{"formula": "monolayer InSe supported on NbN(100)", "xc": "r²SCAN+rVV10", "remark": "the sheet didn't stay whole", "vertical separation dz at the interface [angstrom]": 2.77, "WF of the contact [eV]": 3.18, "shift of the vacuum level caused by the 2D overlayer [eV]": 1.29}
{"formula": "Ni(111)/MoO₃(100) (molybdite structure) interface", "xc": "r²SCAN+rVV10", "film–substrate separation [angstrom]": 1.70}